First-principles data

According to DFT-r2SCAN, La2MnAl (Fm-3m) has a total magnetic moment of 0.00 μB/formula unit. According to DFT-r2SCAN, CsLaMnSe3 (Cmcm) has a total magnetic moment of 0.00 μB/formula unit. According to DFT-r2SCAN, orthorhombic MgPdCd (Pnma) has a total magnetic moment of 0.00 μB/formula unit. At the DFT-r2SCAN level, CoSi (C2/m) shows a total magnetic moment of 0.00 μB/formula unit. According to DFT-r2SCAN, ZrAl3-type Pd3Tl (I4/mmm) has a total magnetic moment of 0.00 μB/formula unit. At the DFT-r2SCAN level, orthorhombic KNaBi2Ti4O12 (Amm2) shows a total magnetic moment of 0.00 μB/formula unit. According to DFT-r2SCAN, rhombohedral Zr3O (R-3c) has a total magnetic moment of 0.00 μB/formula unit. According to DFT-r2SCAN, Ba2Sr3CaMg2Si4O16 (P3m1) has a total magnetic moment of 0.00 μB/formula unit.